First-principles data

α-Ga2O3 (space group R-3c)
functional: r²SCAN
fixed-lattice dE_VBM/dT at room temperature: 0.35 meV/K
shift of the valence band top due to zero-point vibrations in a fixed cell: 286 meV
phonon-induced shift of the valence band top at room temperature in a fixed cell: 336 meV